RbZr2(PO4)3 (space group R-3c), Al_Zr defect; r2SCAN with HSE06 band edges (remark: further charges may be stable); ZPL (e⁻ capture at q = 0): 4.59 eV; d_FC (electron capture, initial charge state 0): 1.58 eV; average phonon energy for electron capture in charge state 0: 87 meV; lower bound on the electron–phonon coupling strength (Huang–Rhys S) for electron capture at defect charge 0: 18.0; configuration-coordinate crossing-point barrier for electron capture by the 0 charge state: 1.44 eV; free-to-bound emission peak (radiative electron capture, initial q = 0): 3.02 eV
Mg2TeSe (space group I-42d), v_Te defect; r2SCAN+rVV10 with HSE06 band edges (remark: further charges may be stable); zero-phonon energy for hole capture at a centre of charge 0: 1.66 eV; mean energy of the phonons coupled to hole capture by a centre of charge 0: 23 meV; classical NMP hole-capture barrier (initial charge state 0): 0.09 eV
Bi2(SeO3)2(SeO4) (space group C2/c), N_O defect, Wyck. 8f, x/a = 0.21, y/b = 0.4, z/c = 0.02; r2SCAN with HSE06 band edges; ZPL (e⁻ capture at q = 0): 3.51 eV; d_FC (electron capture, initial charge state 0): 1.23 eV; average phonon energy for electron capture in charge state 0: 43 meV; lower bound on the electron–phonon coupling strength (Huang–Rhys S) for electron capture at defect charge 0: 28.4; configuration-coordinate crossing-point barrier for electron capture by the 0 charge state: 1.05 eV; free-to-bound emission peak (radiative electron capture, initial q = 0): 2.28 eV
zincblende AlP, Co_Al defect; HSE06 hybrid DFT; ZPL (e⁻ capture at q = 0): 1.71 eV; d_FC (electron capture, initial charge state 0): 0.18 eV; average phonon energy for electron capture in charge state 0: 44 meV; free-to-bound emission peak (radiative electron capture, initial q = 0): 1.53 eV
tetragonal DyNbO4, F_O defect; r2SCAN with HSE06 band edges; zero-phonon energy for hole capture at a centre of charge 0: 4.12 eV; d_FC (hole capture, initial charge state 0): 0.98 eV; mean energy of the phonons coupled to hole capture by a centre of charge 0: 73 meV; classical NMP hole-capture barrier (initial charge state 0): 2.53 eV; PL peak position for radiative hole capture by the 0 charge state: 3.14 eV; emission bandwidth at 300 K for hole capture by a center of charge 0: 0.67 eV
chalcopyrite CuGaTe2 (space group I-42d), Ga_Te defect; r2SCAN+rVV10 with HSE06 band edges; zero-phonon energy for hole capture at a centre of charge -2: 1.19 eV; d_FC (hole capture, initial charge state -2): 0.11 eV; mean energy of the phonons coupled to hole capture by a centre of charge -2: 16 meV; PL peak position for radiative hole capture by the -2 charge state: 1.09 eV
Y3BiO7 (space group P-1), v_Bi defect, Wyckoff position 1b at (0, 0, 0.5); r2SCAN with HSE06 band edges; zero-phonon energy for hole capture at a centre of charge -2: 1.67 eV; d_FC (hole capture, initial charge state -2): 0.70 eV; classical NMP hole-capture barrier (initial charge state -2): 0.33 eV; PL peak position for radiative hole capture by the -2 charge state: 0.96 eV
Cu6TaNbSe8 (space group F-43m), H_i defect; r2SCAN with HSE06 band edges; ZPL (e⁻ capture at q = +1): 1.36 eV; d_FC (electron capture, initial charge state +1): 0.61 eV; average phonon energy for electron capture in charge state +1: 35 meV; lower bound on the electron–phonon coupling strength (Huang–Rhys S) for electron capture at defect charge +1: 17.5; configuration-coordinate crossing-point barrier for electron capture by the +1 charge state: 0.23 eV; free-to-bound emission peak (radiative electron capture, initial q = +1): 0.75 eV
BaSrAg2Te2F2 (space group P4mm), Ni_Ag defect; r2SCAN with HSE06 band edges; zero-phonon energy for hole capture at a centre of charge -1: 1.57 eV; d_FC (hole capture, initial charge state -1): 0.29 eV; mean energy of the phonons coupled to hole capture by a centre of charge -1: 15 meV; Huang–Rhys factor (lower bound) for hole capture in the -1 charge state: 20.2; classical NMP hole-capture barrier (initial charge state -1): 1.37 eV; PL peak position for radiative hole capture by the -1 charge state: 1.27 eV
Lu2ZrO5 (space group Cmcm), Cl_O defect, Wyck. 8f, x/a = 0, y/b = 0.05, z/c = 0.62; r2SCAN with HSE06 band edges; zero-phonon energy for hole capture at a centre of charge 0: 4.55 eV; d_FC (hole capture, initial charge state 0): 1.17 eV; PL peak position for radiative hole capture by the 0 charge state: 3.38 eV; emission bandwidth at 300 K for hole capture by a center of charge 0: 0.65 eV
Si2(CN2)N2 (space group Aea2), Cu_C defect; r2SCAN with HSE06 band edges; ZPL (e⁻ capture at q = 0): 3.59 eV; average phonon energy for electron capture in charge state 0: 67 meV; emission linewidth at 300 K for electron capture by the 0 charge state: 0.64 eV
SrSnSi3O9 (space group P-6c2), N_O defect, on the crystallographic 6k site with (x, y, z) = (0.42, 0.29, 0.25); r2SCAN with HSE06 band edges (remark: further charges may be stable); ZPL (e⁻ capture at q = 0): 2.95 eV; d_FC (electron capture, initial charge state 0): 1.41 eV; average phonon energy for electron capture in charge state 0: 84 meV; configuration-coordinate crossing-point barrier for electron capture by the 0 charge state: 0.42 eV; free-to-bound emission peak (radiative electron capture, initial q = 0): 1.54 eV; emission linewidth at 300 K for electron capture by the 0 charge state: 0.84 eV
β-CdP2, Si_P defect, Wyckoff position 8b at (0.19, 0.71, 0.43); r2SCAN with HSE06 band edges; ZPL (e⁻ capture at q = 0): 1.41 eV; d_FC (electron capture, initial charge state 0): 0.16 eV; average phonon energy for electron capture in charge state 0: 31 meV; lower bound on the electron–phonon coupling strength (Huang–Rhys S) for electron capture at defect charge 0: 5.2; configuration-coordinate crossing-point barrier for electron capture by the 0 charge state: 2.44 eV; free-to-bound emission peak (radiative electron capture, initial q = 0): 1.25 eV
rock-salt SrSe (space group Fm-3m), As on Se's site; r2SCAN+rVV10 with HSE06 band edges; ZPL (e⁻ capture at q = 0): 1.80 eV; d_FC (electron capture, initial charge state 0): 0.44 eV; average phonon energy for electron capture in charge state 0: 19 meV; lower bound on the electron–phonon coupling strength (Huang–Rhys S) for electron capture at defect charge 0: 22.7; configuration-coordinate crossing-point barrier for electron capture by the 0 charge state: 1.06 eV; free-to-bound emission peak (radiative electron capture, initial q = 0): 1.36 eV
In3AlSb4 (space group P-43m), Sb_Al defect; r2SCAN+rVV10 with HSE06 band edges; ZPL (e⁻ capture at q = +2): 0.55 eV; d_FC (electron capture, initial charge state +2): 0.10 eV; average phonon energy for electron capture in charge state +2: 17 meV; lower bound on the electron–phonon coupling strength (Huang–Rhys S) for electron capture at defect charge +2: 6.2; configuration-coordinate crossing-point barrier for electron capture by the +2 charge state: 0.47 eV; free-to-bound emission peak (radiative electron capture, initial q = +2): 0.44 eV
Sr2PO3N (space group Pnma), C_N defect; r2SCAN with HSE06 band edges; ZPL (e⁻ capture at q = 0): 2.97 eV; d_FC (electron capture, initial charge state 0): 1.02 eV; average phonon energy for electron capture in charge state 0: 71 meV; lower bound on the electron–phonon coupling strength (Huang–Rhys S) for electron capture at defect charge 0: 14.3; free-to-bound emission peak (radiative electron capture, initial q = 0): 1.95 eV
Ba3ThSe5S2 (space group Imm2), N_S defect; r2SCAN+rVV10 with HSE06 band edges; ZPL (e⁻ capture at q = 0): 1.38 eV; d_FC (electron capture, initial charge state 0): 0.79 eV; average phonon energy for electron capture in charge state 0: 31 meV; lower bound on the electron–phonon coupling strength (Huang–Rhys S) for electron capture at defect charge 0: 25.9; configuration-coordinate crossing-point barrier for electron capture by the 0 charge state: 0.11 eV; free-to-bound emission peak (radiative electron capture, initial q = 0): 0.59 eV
C11H16Cl3N5Pd (space group P-1), O_Cl defect, atomic position 2i: 0.05, 0.89, 0.79; r2SCAN+rVV10 with HSE06 band edges; zero-phonon energy for hole capture at a centre of charge -1: 2.26 eV; d_FC (hole capture, initial charge state -1): 0.29 eV; mean energy of the phonons coupled to hole capture by a centre of charge -1: 107 meV; PL peak position for radiative hole capture by the -1 charge state: 1.97 eV; emission bandwidth at 300 K for hole capture by a center of charge -1: 0.42 eV
AgInGeTe4 (space group I-4), Sn_In defect; r2SCAN+rVV10 with HSE06 band edges; zero-phonon energy for hole capture at a centre of charge 0: 0.84 eV; d_FC (hole capture, initial charge state 0): 0.30 eV; mean energy of the phonons coupled to hole capture by a centre of charge 0: 12 meV; Huang–Rhys factor (lower bound) for hole capture in the 0 charge state: 25.3; classical NMP hole-capture barrier (initial charge state 0): 0.24 eV; PL peak position for radiative hole capture by the 0 charge state: 0.54 eV
LuBiO3 (space group Pnma), Zr on Lu's site; r2SCAN with HSE06 band edges; zero-phonon energy for hole capture at a centre of charge -1: 2.53 eV; d_FC (hole capture, initial charge state -1): 0.76 eV; mean energy of the phonons coupled to hole capture by a centre of charge -1: 44 meV; classical NMP hole-capture barrier (initial charge state -1): 1.01 eV; PL peak position for radiative hole capture by the -1 charge state: 1.76 eV; emission bandwidth at 300 K for hole capture by a center of charge -1: 0.52 eV
2H delafossite AgCoO2, H_i defect; r2SCAN with HSE06 band edges; zero-phonon energy for hole capture at a centre of charge 0: 2.15 eV; d_FC (hole capture, initial charge state 0): 0.54 eV; PL peak position for radiative hole capture by the 0 charge state: 1.61 eV; emission bandwidth at 300 K for hole capture by a center of charge 0: 0.40 eV
rock-salt SrTe (space group Fm-3m), Y on Sr's site; r2SCAN+rVV10 with HSE06 band edges (remark: further charges may be stable); zero-phonon energy for hole capture at a centre of charge 0: 2.30 eV
YAG (Y3Al5O12) (space group Ia-3d), Al_i defect; r2SCAN with HSE06 band edges (remark: further charges may be stable); zero-phonon energy for hole capture at a centre of charge +2: 5.07 eV; d_FC (hole capture, initial charge state +2): 2.14 eV; mean energy of the phonons coupled to hole capture by a centre of charge +2: 57 meV; Huang–Rhys factor (lower bound) for hole capture in the +2 charge state: 37.8; classical NMP hole-capture barrier (initial charge state +2): 1.00 eV; PL peak position for radiative hole capture by the +2 charge state: 2.93 eV
Sr4RhTaO8 (space group Cmmm), Sr vacancy, site 4j at 0 0.15 0.5; r2SCAN with HSE06 band edges (remark: further charges may be stable); ZPL (e⁻ capture at q = -1): 2.60 eV; d_FC (electron capture, initial charge state -1): 0.69 eV; average phonon energy for electron capture in charge state -1: 72 meV; lower bound on the electron–phonon coupling strength (Huang–Rhys S) for electron capture at defect charge -1: 9.6; configuration-coordinate crossing-point barrier for electron capture by the -1 charge state: 1.32 eV; free-to-bound emission peak (radiative electron capture, initial q = -1): 1.91 eV